Simulation summary

compound  space group  functional  highest spin magnetic moment μ_spin in any atom-centred sphere with 4f moments left out [μ_B]
Dy2Fe2Si2C  C2/m  r2SCAN  1.44